DFT results

r2SCAN gives Hf₂Co₃Zn (No. 166) a magnitude of CQ(Co) of 28.7 MHz, a max. NQR freq. (Co) of 6.11 MHz, an EFG Vzz (Zn) of -2.73 ×10²¹ V/m², an electric field gradient asymmetry η at the zinc nucleus of 0.00, a magnitude of CQ(Zn) of 8.05 MHz and a max. NQR freq. (Zn) of 2.42 MHz.
r2SCAN+rVV10 predicts that a film of niobium(110) on CaMg₂As₂(0001), fit 3 (remark: this method failed a lab check: work of separation) has a work of separation W_sep of 1.55 J m-2.
r2SCAN, with independent particles gives Be₂Ga₂SnO₇ (No. 36) (gap: own) a largest principal refractive index in the long-wavelength limit of 1.82 and an E0 (Wemple-DiDomenico model) of 9.1 eV.
r2SCAN+rVV10 predicts that the cobalt(0001)–lead tungstate (001) (scheelite type) interface (remark: this method failed a lab check: a work of adhesion's change between two substrates) has a work of separation W_sep of 0.86 J m-2, an adhesion work (no more than twice the surface energy of the metal) of 0.86 J m-2 and a θc of 132 deg.